alpha-Al2O3 (#167)
functional: r2SCAN
shear modulus: 164.9 GPa
Young's modulus: 407 GPa
observed: shear modulus = 145 GPa (ceramic, 99% alumina, sintered, not fully dense, sonic method), Young's modulus = 380 GPa (α)

Ti2CBi (#194)
functional: r2SCAN
shear modulus: 54.2 GPa
Young's modulus: 142 GPa
Poisson ratio: 0.31
density: 8.27 g/cm³
hydrostatic bulk modulus: 122 GPa
universal anisotropy index: 0.46

In2TeS2 (Cc)
functional: r²SCAN+rVV10
shear modulus: 12 GPa
Young's modulus: 32 GPa

Ba3GeO5 (P4/ncc)
functional: r2SCAN
shear modulus: 37.9 GPa
Young's modulus: 94.6 GPa
Poisson ratio: 0.25
density: 5.96 g/cm³
hydrostatic bulk modulus: 60.8 GPa
universal anisotropy index: 0.45
observed: Ba3GeO5 (tetragonal): density = 5.79 g/cm³